Calculated properties

When La4Ag2C (space group C2/m, no. 12) is calculated with r2SCAN meta-GGA, the d ln μ/d ln V of the magnetic moment μ is 1.78 and the inverse volume compressibility is 44.4 GPa. When Sc2HfGa2 (space group P4/mbm, no. 127) is calculated with r2SCAN meta-GGA, the d ln μ/d ln V of the magnetic moment μ is -0.04 and the inverse volume compressibility is 92.7 GPa. When Pt5Au (space group P4/mmm, no. 123) is calculated with r2SCAN meta-GGA, the d ln μ/d ln V of the magnetic moment μ is 6.89 and the inverse volume compressibility is 240 GPa. We ran r2SCAN meta-GGA on MnAuSb2 (space group Pm, no. 6) and found that its d ln μ/d ln V of the magnetic moment μ is 0.47 and its inverse volume compressibility is 69.9 GPa. When Mn8Si (space group Fmm2, no. 42) is calculated with r2SCAN meta-GGA, the d ln μ/d ln V of the magnetic moment μ is 0.88 and the inverse volume compressibility is 81.9 GPa. When Ag3ZrF8 (space group Pm-3m, no. 221) is calculated with r2SCAN meta-GGA, the d ln μ/d ln V of the magnetic moment μ is 0.06 and the inverse volume compressibility is 91.9 GPa. When Mn2Ga3 (space group P4/m, no. 83) is calculated with r2SCAN meta-GGA, the d ln μ/d ln V of the magnetic moment μ is 0.82 and the inverse volume compressibility is 90.3 GPa. When Cr2RuPt9 (space group P4/mmm, no. 123) is calculated with r2SCAN meta-GGA, the d ln μ/d ln V of the magnetic moment μ is 1.54 and the inverse volume compressibility is 236 GPa. We ran r2SCAN+rVV10 on Y2C (space group P-3m1, no. 164) and found that its d ln μ/d ln V of the magnetic moment μ is 0.96 and its inverse volume compressibility is 62.1 GPa. When TiNiRhPd (space group Pmmm, no. 47) is calculated with r2SCAN meta-GGA, the d ln μ/d ln V of the magnetic moment μ is 1.77 and the inverse volume compressibility is 215 GPa. When VCr5Ir6 (space group Immm) is calculated with r2SCAN meta-GGA, the d ln μ/d ln V of the magnetic moment μ is 1.55 and the inverse volume compressibility is 239 GPa.